Simulation summary

Q: What does OFR2 give for MoPt3 (P63/mmc)?
A: The cell volume (8 atoms) is 120.7 Å³ and the volume per atom is 15.09 Å³.

Q: What does r²SCAN+SOC give for Sr2NbO4 (I4/mmm)?
A: The cell volume (14 atoms) is 204.2 Å³.

Q: What does HSE06+D3 give for Mn3Ta2O8 (I41/a) (remark: D3 may have made this false)?
A: The cell volume (Z = 8) is 1212 Å³.

Task: estimate the DFT-r2SCAN result for ZrNbF6 (Fm-3m).
Answer: cell volume (32 atoms) 574.8 Å³ and volume per atom 17.96 Å³

Q: What does DFT-PBEsol give for Pt7Ag (Fm-3m)?
A: The cell volume (32 atoms) is 484.5 Å³.

Q: What does r²SCANh give for AgInSeS (I212121)?
A: The cell volume (16 atoms) is 418.4 Å³.

Q: What does rev-vdW-DF2 give for HfSSe (P3m1)?
A: The cell volume is 69.46 Å³ and the number of atoms in the cell is 3.

Task: estimate the PET-OMat-S (machine-learned potential) result for cubic CsPbCl3 (Pm-3m).
Answer: cell volume (Z = 1) 188.6 Å³

Task: estimate the r²SCAN+rVV10 result for InSbSe (C2/m).
Answer: cell volume (12 atoms) 378.1 Å³

Q: What does rSCAN give for chalcopyrite lithium indium telluride?
A: The cell volume is 534.4 Å³, the number of atoms in the cell is 16 and the volume per atom is 33.40 Å³.

Task: estimate the MACE-MPA-0 (machine-learned potential) result for Sr2CoZnO2Se2 (P3m1).
Answer: cell volume 166.5 Å³ and number of formula units Z 1

Task: estimate the DFT-r2SCAN result for Y3Cu5 (Cmcm).
Answer: cell volume (32 atoms) 610.9 Å³ and volume per atom 19.09 Å³

Q: What does DFT-r2SCAN give for ordered TaVSi2As1.5P0.5 (I4mm)?
A: The cell volume (24 atoms) is 358.5 Å³ and the volume per atom is 14.94 Å³.

Task: estimate the DFT-r2SCAN result for CsSbS2 (C2/c).
Answer: cell volume 594.7 Å³, number of formula units Z 4 and volume per atom 37.17 Å³

Task: estimate the r²SCAN+U result for tavorite lithium cobalt fluorosulfate.
Answer: cell volume (Z = 2) 177.4 Å³ and volume per atom 11.09 Å³

Q: What does SevenNet-0 (machine-learned potential) give for Ba2ZrSi2O8 (P4bm)?
A: The cell volume (26 atoms) is 415.6 Å³ and the volume per atom is 15.99 Å³.

Task: estimate the SevenNet-0+D3(BJ) (machine-learned potential) result for Th3Te3H3IBr2 (Cm).
Answer: cell volume 630.6 Å³, number of atoms in the cell 24 and volume per atom 26.28 Å³

Q: What does DFT-PBEsol give for RuAl2 (I4/mmm)?
A: The cell volume is 82.07 Å³ and the number of atoms in the cell is 6.

Task: estimate the EAM (force field) result for hcp tantalum (P63/mmc) (remark: doubtful: it relaxed to a cell whose proportions differ from the given one's by over 8%).
Answer: cell volume 35.49 Å³ and number of atoms in the cell 2

Q: What does DFT-r2SCAN give for WAl (P4/nmm)?
A: The cell volume (Z = 2) is 61.36 Å³.

Task: estimate the DFT-r2SCAN result for YScCo2Al (Imm2).
Answer: cell volume 173.9 Å³ and number of formula units Z 2

Task: estimate the SCAN result for Ta2AgAl (I4/mmm).
Answer: cell volume 132.7 Å³ and number of atoms in the cell 8

Task: estimate the rev-vdW-DF2 result for ZrSe3 (P21/m).
Answer: cell volume 190.8 Å³ and number of formula units Z 2

Q: What does PET-MAD-S 1.6 (machine-learned potential) give for CaCuZn2 (R3m)?
A: The cell volume (hexagonal axes, Z = 3) is 235.6 Å³ and the volume per atom is 19.63 Å³.

Q: What does DFT-r2SCAN give for Ba2Cu3AgO4 (C2/m)?
A: The cell volume is 340.3 Å³, the number of formula units Z is 2 and the volume per atom is 17.02 Å³.

Q: What does MACE-MPA-0+D3(BJ) (machine-learned potential) give for Mo2S3Te (Imm2)?
A: The cell volume is 467.2 Å³, the number of formula units Z is 4 and the volume per atom is 19.47 Å³.

Task: estimate the SevenNet-l3i5 (machine-learned potential) result for LuInSc2Tl4Se8 (C2/m).
Answer: cell volume 880.0 Å³, number of atoms in the cell 32 and volume per atom 27.50 Å³

Task: estimate the rSCAN result for Al3NiRh (P3m1).
Answer: cell volume 72.11 Å³ and number of atoms in the cell 5

Task: estimate the DFT-PBEsol result for Pd3Se2 (Cmcm).
Answer: cell volume (20 atoms) 333.6 Å³

Q: What does BLYP give for ordered RbMgP0.5Sb0.5 (P4mm)?
A: The cell volume is 196.4 Å³ and the number of atoms in the cell is 6.

Task: estimate the PET-MAD-S 1.6+D3(BJ) (machine-learned potential) result for Y4Se3SCl4 (Fmm2).
Answer: cell volume 1352 Å³ and number of formula units Z 4

Q: What does SOGGA give for LaCdZnAl2 (I-4m2)?
A: The cell volume (10 atoms) is 208.1 Å³.